{"formula": "TaMoO4", "sg": "P21/c", "xc": "PBE", "unit cell volume (12 atoms) [Å³]": 131.7}
{"formula": "TlAlMo2O8", "sg": "P-3m1", "xc": "HSE06", "cell volume [Å³]": 205.0, "number of atoms in the cell": 12, "volume per atom [Å³]": 17.08}
{"formula": "HfPtGe", "sg": "Pnma", "xc": "vdW-DF-cx", "unit cell volume [Å³]": 198.7, "number of atoms in the cell": 12}
{"formula": "orpiment (As2S3)", "xc": "rev-vdW-DF2", "unit cell volume [Å³]": 459.3, "number of atoms in the cell": 20}
{"formula": "GeCl2Br2", "sg": "C2/c", "xc": "PET-OMat-S+D3(BJ) (machine-learned potential)", "conventional cell volume [Å³]": 650.3, "number of formula units Z": 4}
{"formula": "OsBeSi", "sg": "Fdd2", "xc": "r²SCAN", "unit cell volume (Z = 8) [Å³]": 272.2}
{"formula": "Li3GaGe2", "sg": "Cmcm", "xc": "rev-vdW-DF2", "volume of the unit cell (Z = 4) [Å³]": 400.3}
{"formula": "Ni2Mn3Fe(PO4)6", "sg": "P1", "xc": "r2SCAN+U", "cell volume V (Z = 1) [Å³]": 417.6}
{"formula": "cuprite Cu2O", "xc": "LDA", "unit cell volume [Å³]": 74.28, "number of formula units Z": 2}
{"formula": "Li5BiF8", "sg": "C2/m", "xc": "SevenNet-0 (machine-learned potential)", "cell volume (Z = 2) [Å³]": 336.0}
{"formula": "Ti2GaC MAX phase", "sg": "P63/mmc", "xc": "SevenNet-l3i5 (machine-learned potential)", "volume of the conventional unit cell (8 atoms) [Å³]": 110.2}
{"formula": "Nb3In", "sg": "Fm-3m", "xc": "r²SCAN", "cell volume [Å³]": 300.5, "number of atoms in the cell": 16}
{"formula": "Ba2LaAg5O6", "sg": "C2/m", "xc": "r²SCAN", "volume of the conventional unit cell [Å³]": 477.1, "number of formula units Z": 2}
{"formula": "KNi2Te3", "sg": "P-3m1", "xc": "PBE", "unit cell volume [Å³]": 352.7, "number of formula units Z": 2}
{"formula": "Mg3AlB8", "sg": "P6/mmm", "xc": "PBEsol", "unit cell volume [Å³]": 110.0, "number of atoms in the cell": 12, "volume per atom [Å³]": 9.169}
{"formula": "WC-type ZrTe", "xc": "GAM", "cell volume [Å³]": 47.54, "number of formula units Z": 1}